Simulation summary

Compound; Space group; Case; expt.; Functional; Result
AgCu; R-3m, No. 166; -; -; PET-OMat-S (machine-learned potential); atomic volume 15.0 Å^3/atom
MnSiO3 (manganese metasilicate); P21/c, No. 14; -; bulk modulus 102 GPa (clinopyroxene P21/c); LDA; bulk modulus B_0 88 GPa
RbK2BiSe3; P213, No. 198; -; -; r²SCAN+rVV10; "hydrostatic pressure coefficient of the energy gap 12.8 meV/GPa; computed bandgap volume deformation potential α_V -0.21 eV; computed dE_g^dir/d ln V -0.24 eV; bulk modulus −V(∂P/∂V) 16.8 GPa"
K2PtC2; P-3m1; at 300 K; -; r²SCAN; "median group velocity of heat-carrying phonons along the direction of highest thermal conductivity 6.1 km s⁻¹; median lifetime of the phonons responsible for heat conduction along the easiest heat-flow direction 8.1 ps"